tetragonal Ca4 Nd1 O5 (I4/m, #87); r2SCAN meta-GGA; unit cell volume (Z = 2): 285.2 Å³
Ba2TiSnO6 (P4/mmm); GGA-PBEsol; cell volume: 134.0 Å³; number of atoms in the cell: 10
tetragonal Ag5 Au1 Cu2 (I4/mmm, #139); r2SCAN+SOC; cell volume (Z = 2): 254.0 Å³
BeZn3Se3Te (R3m); GGA-PBEsol; unit cell volume (hexagonal axes, 24 atoms): 536.8 Å³
trigonal Ba1 Nb1 O6 Sb1 (P312, #149); r2SCAN meta-GGA; cell volume: 142.3 Å³; number of atoms in the cell: 9
hexagonal Ag2 Au1 Sn1 (P-6m2, #187); GGA-PBEsol; conventional cell volume: 75.12 Å³; number of formula units Z: 1
hexagonal Al1 C4 Si1 Ti6 (P-6m2, #187); GGA-PBEsol; unit-cell volume (12 atoms): 144.9 Å³
monoclinic Cd2 Cl1 P3 (C2/c, #15); r2SCAN+rVV10; unit cell volume (24 atoms): 532.6 Å³; volume per atom: 22.19 Å³
NaYBi2O6 (R3); GGA-PBEsol; unit-cell volume (hexagonal axes, Z = 3): 445.8 Å³
tetragonal Cd4 O1 Sb2 (I4/mmm, #139); GGA-PBEsol; volume of the unit cell (Z = 2): 312.7 Å³; volume per atom: 22.34 Å³
rhombohedral Ho6 O12 Ru1 (R-3, #148); r2SCAN meta-GGA; unit cell volume (hexagonal axes, 57 atoms): 751.3 Å³
MoO3 (P4/nmm); r2SCAN meta-GGA; cell volume V (8 atoms): 113.7 Å³
rhombohedral Cd1 S1 Se1 Zn1 (R3m, #160); GGA-PBE; cell volume V (hexagonal axes): 297.8 Å³; number of formula units Z: 3
orthorhombic Co1 P1 Ru1 (Pnma, #62); r2SCAN meta-GGA; volume of the unit cell: 139.2 Å³; number of atoms in the cell: 12; volume per atom: 11.60 Å³
orthorhombic Au5 Cs1 Se3 (Ibam, #72); GGA-PBE; cell volume (Z = 4): 1143 Å³
VNiB3 (Cmcm); r2SCAN meta-GGA; unit cell volume (20 atoms): 156.6 Å³
NaNiF3 (Cmcm); GGA-PBE; conventional cell volume: 232.8 Å³; number of atoms in the cell: 20
orthorhombic Cs2 Hg3 S4 (Ibam, #72); HSE06+D3; cell volume V (36 atoms): 1017 Å³
ZrSi4C5 (R3m); PET-OMat-S (machine-learned potential); volume of the conventional unit cell (hexagonal axes): 349.3 Å³; number of atoms in the cell: 30
tetragonal Ni3 Si1 (I-4, #82); r2SCAN meta-GGA; cell volume V: 348.2 Å³; number of atoms in the cell: 32; volume per atom: 10.88 Å³
monoclinic Be2 Mg1 O10 Si2 Y2 (P21/c, #14); r2SCAN meta-GGA; volume of the conventional unit cell (Z = 2): 348.5 Å³; volume per atom: 10.25 Å³
tetragonal B1 La1 Pt1 Rh2 (P4/mmm, #123); PET-OMat-S (machine-learned potential); cell volume V (5 atoms): 80.46 Å³
orthorhombic ordered In0.2Ga0.2Al0.6As (Imm2, #44); GFN1-xTB (tight binding); unit cell volume: 456.0 Å³; number of atoms in the cell: 20
CuZn3O4 (P3m1); MACE-MPA-0 (machine-learned potential); cell volume: 98.17 Å³; number of atoms in the cell: 8; volume per atom: 12.27 Å³